At the r2SCAN level, tetragonal BaPd₂InAl [P4/nmm] shows a nearest-neighbour Pd–Al distance of 2.57 Å, a nearest-neighbour Pd–In distance of 2.81 Å and a nearest-neighbour Ba–Pd distance of 3.42 Å.

At the r2SCAN+rVV10 level, triclinic TlSnSe₃ [P1̄] shows a distance between nearest selenium atoms of 2.38 Å, a nearest-neighbour Sn–Se distance of 2.55 Å and a nearest-neighbour Tl–Se distance of 3.26 Å.

At the r2SCAN level, cubanite (CuFe₂S₃) [Pnma] shows a nearest-neighbour Fe–S distance of 2.26 Å and a nearest-neighbour Cu–S distance of 2.27 Å.

At the r2SCAN level, In2Ga5Al [P-1] shows a nearest-neighbour Ga–Al distance of 2.65 Å, a distance between nearest gallium atoms of 2.68 Å and a nearest-neighbour In–Ga distance of 2.89 Å.